DFT results

P-3m1 ZrTe2(0001) on Cmcm YGe3(001)
functional: r²SCAN+rVV10
work of interfacial separation: 0.710 J/m^2
shortest nearest-neighbour distance across the interface: 2.82 Å
contact potential: 0.920 eV

Mg6CuZn(100) surface (I4/mmm, No. 139), 4.4 Å thick
functional: DFT-r2SCAN
surface energy: 0.83 J/m^2

SrCa2YPt (P4/mmm, No. 123), neutral calcium monovacancy (site 2 of 2), 30-site supercell, all Δμ = 0 relative to the elemental phases
functional: DFT-r2SCAN
defect formation enthalpy ΔHf: 1.42 eV

pyrite-type platinum diphosphide (Pa-3, No. 205), substitutional oxygen on the phosphorus site, in the growth limit that most favours this defect
functional: r²SCAN with HSE06 band edges
remark: further charges may be stable
defect formation energy of the +1 charge state for EF at the valence band edge: 1.07 eV
defect formation energy of the 0 charge state for EF at the valence band edge: 1.94 eV
defect formation energy of the -1 charge state for EF at the valence band edge: 3.08 eV
defect formation energy of the -3 charge state for EF at the valence band edge: 6.48 eV

PdGa2 (Fm-3m)
functional: DFT-r2SCAN
formation energy from the elements: -0.44 eV/atom

trigonal Ta2C(0001)/cubic InSb(111)A
functional: r²SCAN+rVV10 with HSE06 band edges
remark: this method failed a lab check: a barrier's change between two metals on one substrate
φBn: 0.222 eV
φBp: -0.133 eV

Ti6AlC4 (Cmcm, No. 63)
functional: PBEsol+DMFT at 600 K with a fixed double counting
percentage of magnetic-ion-derived states at the poorer edge of the DMFT gap Eg, reported as 0 if Eg is zero or set by a wide band: 0.00 %

Sr2Mg6Ga3 (P-62m)
functional: DFT-r2SCAN
orbital-resolved DOS at EF for Sr 4d (eV⁻¹ per Sr atom): 0.65
orbital-resolved DOS at EF for Ga 4s (eV⁻¹ per Ga atom): 0.027
orbital-resolved DOS at EF for Ga 4p (eV⁻¹ per Ga atom): 1.07

Rb2Ag2ZrS2Se2 (C2), Ta substituting for Zr, 1 in 4
functional: r²SCAN+SOC
remark: doubtful: it includes the strain energy of another functional's geometry
ΔE_sub: 2.85 eV

CsYCuBr6 (P1, No. 1)
functional: r²SCAN+rVV10 shifted to the HSE06 gap
refractive index at 16° from [001] at a wavelength of 589 nm: 2.11
refractive index n at 52° from [100] (λ = 589 nm): 2.33
refractive index at 589 nm in a direction 30° from the b axis: 2.53

β′-TaRu(110)/hexagonal InN(10-10)
functional: r²SCAN+rVV10 with HSE06 band edges
remark: this method failed a lab check: a barrier's change between two metals on one substrate
φBn: -0.787 eV
φBp: 1.47 eV

YNb3(PO4)6 (R3, No. 146)
functional: DFT-r2SCAN
Pugh's ratio B/G: 1.49
vl: 5.85 km/s
shear-wave speed cs: 3.48 km/s
average speed of sound: 3.85 km/s
Debye temperature TD: 469 K
κ_min: 1.2 W/m-K

ZrGe5N8 (I-4, No. 82)
functional: DFT-r2SCAN
me*: 0.23 m₀

P63/mmc La(0001) on R-3m Bi2Te3(0001)
functional: r²SCAN+rVV10
shortest nearest-neighbour distance across the interface: 3.04 Å

niobium monosulfide (NbS) (I41md, No. 109)
functional: DFT-r2SCAN
small-sphere absorption in water over the 400–700 nm range: 14 μm²/μm³
small-sphere absorption in water over the 700–1350 nm range: 6.5 μm²/μm³

NaBa4Sb3O12 (Im-3m, No. 229), substitutional tungsten on the antimony site
functional: DFT-HSE06
remark: further charges may be stable
(+/0) defect level above the top of the valence band: 3.21 eV
donor ionization energy (+/0): 0.37 eV